Simulation summary

Crystal & Space group & Case & Theory & Remark & Result \\
\hline
intermetallic GaAlBi & P-1 & - & DFT (r2SCAN) & - & unscreened Drude ħω_p 6.38 eV; smallest principal Drude plasma energy ħω_p 4.90 eV; first (lowest) plasmon energy 13.72 eV; plasmonic figure of merit −ε′/ε″ at 633 nm 0.68; solar absorptance at zero transmittance 25 %; T_lum (film thickness 10 nm) 12 % \\
Pm-3m LaPd3(110) on I-42d CuInSe2(110) & - & - & r2SCAN+rVV10 & - & closest atomic contact across the interface 2.46 Å; interface dipole (ID) -0.597 eV \\
Fe2InN (iron indium nitride) & P6_3/mmc & - & DFT (PBEsol) & - & net magnetization 0.42 Bohr magnetons per atom \\
RbNa6SbO6 & R-3m & - & DFT (r2SCAN) & - & nearest-neighbour bond length d(Sb–O) 2.05 Å; nearest-neighbour bond length d(Na–O) 2.25 Å; nearest-neighbour bond length d(Rb–O) 3.16 Å \\
intermetallic DyCu4In & F-43m & negative charge carriers (e⁻) & hybrid DFT (HSE06) & - & maximum PF/τ at 300 K 2.5 ×10¹⁰ W/(m K² s); maximum PF/τ at 600 K 12 ×10¹⁰ W/(m K² s); maximum PF/τ at 900 K 32 ×10¹⁰ W/(m K² s) \\
Li2MgSi (lithium magnesium silicide) & P-43m & Si(i) center, in the growth that favours it most & r2SCAN with HSE06 band edges & further charges may be stable & E_form at the VBM (q = +2) 3.15 eV; E_form at the VBM (q = +1) 2.96 eV; E_form at the VBM (q = 0) 3.08 eV \\
SrTiGeO5 & P2_1/c & - & DFT (r2SCAN) & - & avg. Bader charge (Sr) 1.66 e; avg. Bader charge (Ti) 2.38 e; avg. Bader charge (Ge) 2.45 e; avg. Bader charge (O) -1.30 e \\
Ba4Nb14O23 & Cmmm & - & DFT (r2SCAN) & - & EFG Vzz (Ba) -1.40 ×10²¹ V/m²; Ba quadrupolar asymmetry parameter ηQ 0.51; modulus of the barium nuclear quadrupole coupling e²Qq/h 7.99 MHz; position of the highest-frequency peak in the barium NQR spectrum 4.16 MHz \\